r²SCAN+U run on monoclinic La2Mn3Sb3O14 (C2/m) finished: average atomic basin volume of lanthanum from Bader analysis = 17.6 Å³, average atomic basin volume of manganese from Bader analysis = 10.3 Å³, average atomic basin volume of antimony from Bader analysis = 8.9 Å³, average atomic basin volume of oxygen from Bader analysis = 13.3 Å³
DFT-r2SCAN run on triclinic K3ReO2(CN)4 (P-1) finished: mean Bader charge on potassium atoms = 0.89 e, mean Bader charge on rhenium atoms = 2.28 e, mean Bader charge on carbon atoms = 0.74 e, mean Bader charge on oxygen atoms = -1.00 e, mean Bader charge on nitrogen atoms = -1.47 e
r²SCAN+rVV10 run on Cu3Au (111)–Ta2O5 (110) interface finished: equilibrium interfacial distance d0 = 2.13 Å
PBEsol+DMFT run on hexagonal Y3PdIn5 (P-62m) finished: largest persistent d-electron local moment in the paramagnet = 0.015 μB, largest unscreened (instantaneous) d-shell local moment = 0.738 μB, m*/m_band = 1.001
DFT-HSE06 run on tetragonal Sc2FeSi2 (P4/mbm) finished: calculated Eg = 0.00 eV
r²SCAN with HSE06 band edges run on Ta2FePtSn2 (I-42d), N on Sn's site, in the growth that favours it most (remark: further charges may be stable) finished: formation energy E_f of the defect with charge +1 for a Fermi level at the top of the valence band = 5.97 eV, formation energy E_f of the defect with charge 0 for a Fermi level at the top of the valence band = 6.57 eV, formation energy E_f of the defect with charge -1 for a Fermi level at the top of the valence band = 7.02 eV, formation energy E_f of the defect with charge -2 for a Fermi level at the top of the valence band = 7.73 eV, formation energy E_f of the defect with charge -3 for a Fermi level at the top of the valence band = 8.17 eV
DFT-r2SCAN run on low-temperature argyrodite Cu8GeS6 finished: formation energy per atom = -0.25 eV atom⁻¹; vs measured: formation enthalpy = -425.9 kJ/mol (α, 298 K, EMF)
DFT-HSE06 run on tetragonal K2RaPtO4 (I-4m2) finished: largest unsigned sphere-projected magnetic moment among platinum sites = 0.71 μB, largest unsigned sphere-projected magnetic moment among oxygen sites = 0.34 μB
DFT-r2SCAN run on tetragonal Sc4AgAu5 (P4/mmm) finished: resistivity–mean free path product along the worst axis = 12.6 ×10⁻¹⁶ Ω m²
r²SCAN+rVV10 run on PdP4F12 (I-43m) finished: energy above the hull (EAH) = 13 meV atom⁻¹, cohesive energy per atom = 4.18 eV atom⁻¹, density ρ = 2.91 g/cc
HSE06 + spin-orbit coupling run on ScSeS (P-1), electrons finished: thermoelectric power at 300 K and a carrier density of 1e+18 cm⁻³ = -650 μV K⁻¹, thermoelectric power at 300 K and a carrier density of 1e+19 cm⁻³ = -452 μV K⁻¹, thermoelectric power at 300 K and a carrier density of 1e+20 cm⁻³ = -258 μV K⁻¹, thermoelectric power at 300 K and a carrier density of 1e+21 cm⁻³ = -75 μV K⁻¹
r²SCAN+rVV10 run on monoclinic Ba3Mg2As4 (C2/m) finished: average phonon frequency = 137 1/cm, Debye temperature from the mean phonon frequency = 264 K, maximum phonon gap = 52 1/cm, zero-point energy = 25.5 meV atom⁻¹, cv at 298 K = 0.282 J g⁻¹ K⁻¹
DFT-r2SCAN run on triclinic Sr4Zr4O11 (P1) finished: cv at 298 K = 0.443 J g⁻¹ K⁻¹
r²SCAN with HSE06 band edges run on rhombohedral Zn3InGaO6 (R3m), V_Ga, at the allowed chemical potentials that minimize its formation energy finished: formation energy E_f of the defect with charge +1 for a Fermi level at the top of the valence band = 4.89 eV, formation energy E_f of the defect with charge -1 for a Fermi level at the top of the valence band = 6.94 eV, formation energy E_f of the defect with charge -2 for a Fermi level at the top of the valence band = 7.31 eV, formation energy E_f of the defect with charge -3 for a Fermi level at the top of the valence band = 9.04 eV
r²SCAN+rVV10 run on Ga2AlSb3 (I-4m2), (116) surface, ending in Ga2AlSb3 over Ga2AlSb3, from the bulk band edges finished: surface electron affinity χ = 3.96 eV
r²SCAN+rVV10 run on Mg(H2SO4)2(HSO4)2 (P21/c) finished: upper limit of the phonon spectrum = 3137 1/cm, frequency of the uppermost LO branch as q → 0 = 3137 1/cm, average phonon frequency = 772 1/cm, Debye temperature from the mean phonon frequency = 1481 K, maximum phonon gap = 1284 1/cm, zero-point energy = 143.6 meV atom⁻¹
DFT-r2SCAN run on cubic YScMgGa (F-43m) finished: Y 4d partial density of states at the Fermi level per eV per Y atom = 0.92, Sc 3d partial density of states at the Fermi level per eV per Sc atom = 1.17, Ga 4s partial density of states at the Fermi level per eV per Ga atom = 0.010, Ga 4p partial density of states at the Fermi level per eV per Ga atom = 0.055
r²SCAN+rVV10 run on Zn (0001)–Si2N2O (010) interface finished: equilibrium interfacial distance d0 = 2.12 Å
DFT-r2SCAN run on monoclinic PdP3O9 (Cc) finished: linear pressure coefficient of Eg = 22.6 meV/GPa, calculated band gap volume deformation potential = -1.46 eV, calculated rate of change of the minimum vertical gap with the natural logarithm of volume = -2.11 eV, logarithmic derivative of the magnetic moment with respect to volume = -0.03, K = 64.9 GPa
DFT-r2SCAN run on tetragonal CrPt6Zn (P4/mmm) finished: magnetic moment = 0.00 μ_B/atom
DFT-r2SCAN run on orthorhombic CaRuO4 (Cmcm) finished: density ρ = 4.44 g/cc, formation energy ΔEcp relative to the most competing phases = 109 meV atom⁻¹, cohesive energy per atom = 4.99 eV atom⁻¹, total DOS at the Fermi energy = 0.47 per eV per atom
DFT-r2SCAN run on trigonal BaPtV2O8 (P-3) finished: B0 = 42 GPa
DFT-r2SCAN run on Sr3In4 (Immm) finished: formation energy per atom = -0.56 eV atom⁻¹
DFT-r2SCAN run on NiIrGe2 (Pmn21) finished: plasma frequency ωp = 3.65 eV, root-mean-square Fermi velocity = 6.81 ×10⁵ m/s, ρ0λ product = 25.6 ×10⁻¹⁶ Ω m², minimum unscreened plasma frequency = 2.46 eV, largest principal plasma frequency = 5.03 eV, ρλ along the most favorable axis = 13.8 ×10⁻¹⁶ Ω m²
r²SCAN+rVV10 run on single-layer WSe2 contacted by TiC (100) finished: energy per unit area to separate the interface into unrelaxed slabs = 0.426 J/m^2, monolayer–substrate separation = 3.27 Å, work function Φ of the contact = 4.63 eV, vacuum-level shift ΔE_vac upon sheet adsorption = -0.153 eV
r²SCAN with HSE06 band edges run on GaAlN2 (P3m1), Si on Al's site finished: (+/0) CTL above the VBM = 4.17 eV, (+/0) CTL below the CBM = 0.04 eV
DFT-r2SCAN run on tetragonal SrAg3Ga (I4mm) finished: atomic volume = 22.6 Å^3/atom
r²SCAN+rVV10 run on orthorhombic Ba3PtAs4 (Immm) finished: ratio of bulk modulus to shear modulus = 2.30, P-wave velocity VP = 3.62 km s⁻¹, vt = 1.90 km s⁻¹, average speed of sound = 2.12 km s⁻¹, Debye temperature = 204 K, minimum lattice thermal conductivity κ_min = 0.43 W/(m·K)
optPBE-vdW run on Mg3HgO4 (Imm2) finished: atomic volume = 13.0 Å^3/atom
the Bethe-Salpeter equation (on r²SCAN's bands, from HSE06's gap) run on rhombohedral Pb3VO4(PO4) (R3m), gap: HSE06 finished: first bright exciton energy (based on the HSE06 gap) = 3.65 eV
r²SCAN+rVV10 run on monoclinic CsBaVS4 (P2_1/m) finished: electric field gradient Vzz at Cs = 3.43 ×10²¹ V/m², asymmetry parameter of the electric field gradient at Cs = 0.60, Cs quadrupolar coupling constant CQ (absolute value) = 0.284 MHz, highest Cs NQR frequency = 0.059 MHz, electric field gradient Vzz at Ba = 6.96 ×10²¹ V/m², asymmetry parameter of the electric field gradient at Ba = 0.97
DFT-r2SCAN run on cubic MgGaAl (F-43m) finished: minimum gallium–aluminum bond distance d_min = 2.68 Å, minimum magnesium–gallium bond distance d_min = 2.68 Å